Computed values

TmAuAl [Pnma] / DFT-r2SCAN / shear modulus G: 50.7 GPa / elastic modulus (E): 132 GPa / Poisson's ratio ν: 0.30 / crystallographic density D_x: 10.9 g/cc / B: 109 GPa / universal anisotropy index (5G_V/G_R + K_V/K_R − 6): 0.26
Zn8TeSe7 [F-43m], electrons in the conduction band / PBEsol on HSE06 bands / maximum phonon energy: 30 meV